Calculated properties

La (0001) (P63/mmc) on Sr4P2O (001) (I4/mmm) by r2SCAN+rVV10 (remark: this method failed a lab check: work of separation) -> work of separation 0.97 J/m²
Co (10-10) (P63/mmc) on MnS (100) (Fm-3m) by r2SCAN+rVV10 (remark: this method failed a lab check: work of separation) -> work of separation 1.71 J/m²
Ta3N5 (001) (Cmcm) on P (010) (Cmce) by r2SCAN+rVV10 -> work of separation 0.61 J/m², shortest distance across 2.76 Å, interface dipole 0.54 eV
Ga2Te5 (101) (I4/m) on Ta3N5 (001) (Cmcm) by r2SCAN+rVV10 -> work of separation 0.765 J/m², shortest distance across 1.95 Å, interface dipole 0.939 eV
SrGa4O7 (100) (C2/c) on Si (110) (Fd-3m), fit 2 by r2SCAN+rVV10 -> work of separation 2.35 J/m², shortest distance across 1.66 Å, interface dipole 0.372 eV
Fd-3m YNi2(110) on I-42m Cu2ZnGeSe4(101) by r2SCAN+rVV10 (remark: this method failed a lab check: work of separation) -> work of separation 2.96 J/m²
V3Ge (111) (Pm-3n) on Nd2O3 (0001) (P-3m1) by r2SCAN+rVV10 (remark: this method failed a lab check: work of separation) -> work of separation 2.83 J/m²
YMg (100) (Pm-3m) on Gd3GaO6 (110) (Cmc21) by r2SCAN+rVV10 (remark: this method failed a lab check: work of separation) -> work of separation 1.60 J/m²